{"formula": "Pb2MnInBr8", "sg": "P2/m", "xc": "HSE06 hybrid DFT", "maximum absolute local magnetic moment on Mn (atomic-sphere integration) [μ_B]": 4.56, "maximum absolute local magnetic moment on In (atomic-sphere integration) [μ_B]": 0.30}
{"formula": "Rb3SrMn2F9", "sg": "P-3m1", "xc": "HSE06 hybrid DFT", "maximum absolute local magnetic moment on Mn (atomic-sphere integration) [μ_B]": 4.25}
{"formula": "SrZnMnF6", "sg": "P312", "xc": "HSE06 hybrid DFT", "maximum absolute local magnetic moment on Mn (atomic-sphere integration) [μ_B]": 4.28}
{"formula": "Na4TlCe3S8", "sg": "R-3m", "xc": "HSE06 hybrid DFT", "maximum absolute local magnetic moment on Ce (atomic-sphere integration) [μ_B]": 0.97}
{"formula": "V2O2F3", "sg": "P-1", "xc": "HSE06 hybrid DFT", "maximum absolute local magnetic moment on V (atomic-sphere integration) [μ_B]": 1.50}
{"formula": "LaRh2O6", "sg": "P-31m", "xc": "HSE06 hybrid DFT", "maximum absolute local magnetic moment on Rh (atomic-sphere integration) [μ_B]": 0.68, "maximum absolute local magnetic moment on O (atomic-sphere integration) [μ_B]": 0.20}
{"formula": "IrF4", "sg": "Fdd2", "xc": "HSE06 hybrid DFT", "maximum absolute local magnetic moment on Ir (atomic-sphere integration) [μ_B]": 0.48, "maximum absolute local magnetic moment on F (atomic-sphere integration) [μ_B]": 0.10}
{"formula": "Mg14CoAlO16", "sg": "P4/mmm", "xc": "HSE06 hybrid DFT", "maximum absolute local magnetic moment on Co (atomic-sphere integration) [μ_B]": 1.82}
{"formula": "Na2Cu2(P2O7)F2", "sg": "C2/c", "xc": "HSE06 hybrid DFT", "maximum absolute local magnetic moment on Cu (atomic-sphere integration) [μ_B]": 0.79}
{"formula": "Ga2AlCrO6", "sg": "R3", "xc": "HSE06 hybrid DFT", "maximum absolute local magnetic moment on Cr (atomic-sphere integration) [μ_B]": 2.46}
{"formula": "Cu3Ti3NbO12", "sg": "R-3", "xc": "HSE06 hybrid DFT", "maximum absolute local magnetic moment on Cu (atomic-sphere integration) [μ_B]": 0.73}
{"formula": "KCoRhF6", "sg": "P312", "xc": "HSE06 hybrid DFT", "maximum absolute local magnetic moment on Co (atomic-sphere integration) [μ_B]": 2.66}
{"formula": "CaFeTaO5", "sg": "C2/c", "xc": "HSE06 hybrid DFT", "maximum absolute local magnetic moment on Fe (atomic-sphere integration) [μ_B]": 3.79, "maximum absolute local magnetic moment on O (atomic-sphere integration) [μ_B]": 0.15}
{"formula": "Cs2CrCl4 (dicesium chromium tetrachloride)", "sg": "I4/mmm", "xc": "HSE06 hybrid DFT", "maximum absolute local magnetic moment on Cr (atomic-sphere integration) [μ_B]": 3.49}
{"formula": "Ba2YV3O8", "sg": "Pmmm", "xc": "HSE06 hybrid DFT", "maximum absolute local magnetic moment on V (atomic-sphere integration) [μ_B]": 1.44}
{"formula": "K6Mn3Br14", "sg": "P3", "xc": "HSE06 hybrid DFT", "maximum absolute local magnetic moment on Mn (atomic-sphere integration) [μ_B]": 4.41}